DFT results

Within r²SCAN, against HSE06's band edges, Siᵢ in GaAl₃O₆ (space group #148) is found to have a defect's donor level, below the conduction-band bottom of 1.87 eV and a defect's deepest level, from the nearer band edge of 2.05 eV.